DFT results

r2SCAN predicts that the monoclinic CoAlSi (001) surface [P21/m, no. 11] (Al-terminated, with CoSi beneath) has a work function of 3.89 eV.
r2SCAN predicts that the (100) surface of Cu3Si [Pm-3m] (ending in CuSi over 2 Cu) has a work function of 4.90 eV.
r2SCAN gives the hexagonal LiDySn (10-11) surface [P63mc, no. 186] (terminated by a half-occupied layer of Li, with Sn beneath) a work function of 3.41 eV.
r2SCAN predicts that the tetragonal BaNbRhAs2 (101) surface [I-4m2, no. 119] (As-terminated, with Nb beneath) has a work function of 4.11 eV.
r2SCAN predicts that the (001) surface of Ca2Rh5B4 [Fmmm] (ending in half a plane of Rh over Ca) has a work function of 3.48 eV.
r2SCAN gives the (10-11) surface of CaNi2Si [P63/mmc] (ending in Ni over Ni and Ca) a work function of 3.74 eV.
r2SCAN gives the orthorhombic InSn2TeSe2 (010) surface [Imm2, no. 44] a work function of 4.02 eV.
r²SCAN+rVV10 predicts that the tetragonal Ba2O (100) surface [P4/nmm, no. 129] (Ba2O-terminated, with Ba2O beneath) has a work function of 2.19 eV.
r2SCAN predicts that the tetragonal V3Mn2Ru (001) surface [P4/mmm, no. 123] (terminated by a half-occupied layer of Ru, with V beneath) has a work function of 3.71 eV.
PBEsol gives the tetragonal Pd4In3Al (110) surface [P4/mmm, no. 123] (6.6-Å-thick slab) a work function of 4.61 eV.
PBEsol predicts that the A15 Nb3Ga (211) surface has a work function of 3.98 eV.
r2SCAN gives the (10-10) surface of DyPdIn [P-62m] (ending in half a plane of DyPdIn over In) a work function of 3.88 eV.
r2SCAN gives the monoclinic Ni2AlP (010) surface [P21/c, no. 14] (5.4-Å-thick slab) a work function of 4.92 eV.
r2SCAN predicts that the cubic Mg3MnNi2 (100) surface [Fd-3m, no. 227] (terminated by 2 Mn, with 2 Ni beneath) has a work function of 3.94 eV.
HISS predicts that the orthorhombic Pd2NiTe2 (010) surface [Ibam, no. 72] (22.5-Å-thick slab) has a work function of 4.91 eV.
r2SCAN gives the tetragonal Ti4MnIn2Al (113) surface [P4/mmm, no. 123] a work function of 4.22 eV.